DFT results

compound  symmetry  observed  theory  remark  result
SrRuO3  Pnma  Sommerfeld coefficient = 33 mJ/(mol K²)  PBEsol+DMFT  -  γ_el 31.990 mJ/(mol K²)
Al2 Cu1 Ni1  P4/mmm  -  r2SCAN, quasi-harmonic to first order, at constant pressure, with the electrons' part, if any  -  heat capacity at constant pressure at room temperature (r2SCAN) 92.4 J/(mol K)
O9 Rb2 Si4  P6_3/m  O9 Rb2 Si4 (phase not stated): heat capacity = 64.742 cal/(mol K) (298 K)  DFT-r2SCAN  -  constant-volume heat capacity (Cv, 50 K) 42 J/(mol K); constant-volume heat capacity (Cv, 100 K) 99 J/(mol K); constant-volume heat capacity (Cv, 200 K) 186 J/(mol K); constant-volume heat capacity (Cv, 298 K) 243 J/(mol K); constant-volume heat capacity (Cv, 600 K) 324 J/(mol K); constant-volume heat capacity (Cv, 1000 K) 354 J/(mol K)
alpha-Mn2GeO4  -  -  r2SCAN+U  -  S_vib(50 K) 8.4 J/(mol K); S_vib(100 K) 35.7 J/(mol K); S_vib(200 K) 95.2 J/(mol K); S_vib(298 K) 144.9 J/(mol K); S_vib(600 K) 250.6 J/(mol K); S_vib(1000 K) 335.3 J/(mol K)
Sc4C3  I-43d  -  DFT-r2SCAN  -  S_vib(50 K) 4.2 J/(mol K); S_vib(100 K) 23.8 J/(mol K); S_vib(200 K) 79.1 J/(mol K); S_vib(298 K) 128.8 J/(mol K); S_vib(600 K) 235.9 J/(mol K); S_vib(1000 K) 321.3 J/(mol K)
Zr2PdZn  P4/mmm  -  DFT-r2SCAN  -  distance to the convex hull 74 meV per atom; cohesion energy 4.67 eV atom⁻¹; DOS at E_F 0.66 per eV per atom; bare linear specific-heat coefficient γ_b 6.24 mJ/(mol K²); mass per unit volume 7.94 g/cm3
LaMg2Zn2  I4/mmm  -  DFT-r2SCAN  -  distance to the convex hull 21 meV per atom; cohesion energy 2.32 eV atom⁻¹; DOS at E_F 0.85 per eV per atom; bare linear specific-heat coefficient γ_b 10.05 mJ/(mol K²); mass per unit volume 4.60 g/cm3
Ba2Pt2ZnIn  P-4m2  -  r2SCAN, harmonic  -  upper edge divided by lower edge of the lowest-frequency gap in the r2SCAN phonon spectrum (set to 1 without a gap) 1.12; zero-point energy (ZPE) calculated with r2SCAN 16.5 meV per atom; phonon entropy at 298 K calculated with r2SCAN 296.4 J/(mol K)
V4W  R-3m  -  DFT-r2SCAN  -  distance to the convex hull 3 meV per atom; cohesion energy 5.37 eV atom⁻¹; DOS at E_F 1.25 per eV per atom; bare linear specific-heat coefficient γ_b 14.65 mJ/(mol K²); mass per unit volume 9.32 g/cm3; SOC-corrected formation energy -0.033 eV atom⁻¹
Ca4 Se1 Te3  Cmmm  -  DFT-PBEsol  -  minimum optical phonon frequency ω_min at the Γ point (imaginary modes negative) 58.35 1/cm; mean clamped-ion dielectric constant 6.680; mean linear expansion coefficient α at room temperature 15.69 ppm/°C; thermodynamic Grüneisen parameter γ_th at room temperature 1.502; isobaric heat capacity at room temperature 196.48 J/(mol K); entropy at 298.15 K 313.52 J/(mol K)
La2 Mn1 Pt4 Si3  P-4m2  -  DFT-r2SCAN  -  distance to the convex hull 9 meV per atom; cohesion energy 5.89 eV atom⁻¹; DOS at E_F 0.44 per eV per atom; bare linear specific-heat coefficient γ_b 10.3 mJ/(mol K²); mass per unit volume 10.67 g/cm3; SOC-corrected formation energy -1.100 eV atom⁻¹
Mg1 O6 V1 Y2  P2_1/c  -  r2SCAN+U  -  constant-volume heat capacity (Cv, 50 K) 20 J/(mol K); constant-volume heat capacity (Cv, 100 K) 67 J/(mol K); constant-volume heat capacity (Cv, 200 K) 148 J/(mol K); constant-volume heat capacity (Cv, 298 K) 191 J/(mol K); constant-volume heat capacity (Cv, 600 K) 232 J/(mol K); constant-volume heat capacity (Cv, 1000 K) 243 J/(mol K)
NbB2  R-3m  NbB2 (P6/mmm): Sommerfeld coefficient = 2.331 mJ/(mol K²)  r2SCAN with the coupling to phonons  -  linear specific heat coefficient γ_el (r2SCAN, incl. any SOC correction) 0.83 mJ/(mol K²)
Dy5 Ni2 Sb1  I4/mcm  -  PBEsol+DMFT at 600 K with a fixed double counting  4f levels left out  share of the density of states projected onto magnetic ions at the poorer gap edge in dynamical mean-field theory (0 if there is no gap or a wide band sets it) 0.00 %; electronic heat capacity coefficient by DMFT 17.12 mJ/(mol K²)
Al1 Cu1 Pt1 Zr1  F-43m  -  DFT-r2SCAN  -  distance to the convex hull 53 meV per atom; cohesion energy 5.52 eV atom⁻¹; DOS at E_F 0.33 per eV per atom; bare linear specific-heat coefficient γ_b 3.08 mJ/(mol K²); mass per unit volume 9.84 g/cm3; SOC-corrected formation energy -0.796 eV atom⁻¹
Hf3GeN  Cmcm  -  DFT-r2SCAN  -  distance to the convex hull 0.0 meV per atom; cohesion energy 6.77 eV atom⁻¹; DOS at E_F 0.40 per eV per atom; bare linear specific-heat coefficient γ_b 4.75 mJ/(mol K²); mass per unit volume 12.82 g/cm3; SOC-corrected formation energy -1.219 eV atom⁻¹
N6 Sr3 W2  I4/mmm  -  DFT-r2SCAN  -  distance to the convex hull 0.0 meV per atom; cohesion energy 5.61 eV atom⁻¹; DOS at E_F 0.10 per eV per atom; bare linear specific-heat coefficient γ_b 2.5 mJ/(mol K²); mass per unit volume 7.27 g/cm3; SOC-corrected formation energy -1.053 eV atom⁻¹
O8 Rb8 Rh3  C2/m  -  r2SCAN+rVV10  -  distance to the convex hull 59 meV per atom; cohesion energy 3.66 eV atom⁻¹; DOS at E_F 0.60 per eV per atom; bare linear specific-heat coefficient γ_b 26.8 mJ/(mol K²); mass per unit volume 4.25 g/cm3
V3Mn2Fe  P4/mmm  -  PBEsol+DMFT  -  γ_el 20.742 mJ/(mol K²)
SrNiPtSi2  I-4m2  -  DFT-r2SCAN  -  distance to the convex hull 102 meV per atom; cohesion energy 5.04 eV atom⁻¹; DOS at E_F 0.55 per eV per atom; bare linear specific-heat coefficient γ_b 6.50 mJ/(mol K²); mass per unit volume 7.52 g/cm3; SOC-corrected formation energy -0.739 eV atom⁻¹
CaNiRh  Imma  -  DFT-r2SCAN  -  distance to the convex hull 12 meV per atom; cohesion energy 4.39 eV atom⁻¹; DOS at E_F 0.60 per eV per atom; bare linear specific-heat coefficient γ_b 4.23 mJ/(mol K²); mass per unit volume 6.86 g/cm3
Ni13In9 with 6 of 13 Ni atoms replaced by Ag  -  -  DFT-r2SCAN  -  relative volume change upon formation from the pure elements -10.62 %; formation energy (E_form) -0.0668 eV/atom; ΔE vs. competing phases 0.0951 eV/atom
Bi1 Ca2 Mg1 N1  P4/mmm  -  DFT-r2SCAN  -  mean linear expansion coefficient α at room temperature 13.33 ppm/°C; thermodynamic Grüneisen parameter γ_th at room temperature 1.473; isobaric heat capacity at room temperature 114.50 J/(mol K); entropy at 298.15 K 150.00 J/(mol K)
Al1 Cu3 Ge4 Y2  P-4m2  -  DFT-r2SCAN  -  distance to the convex hull 47 meV per atom; cohesion energy 4.40 eV atom⁻¹; DOS at E_F 0.11 per eV per atom; bare linear specific-heat coefficient γ_b 2.7 mJ/(mol K²); mass per unit volume 6.59 g/cm3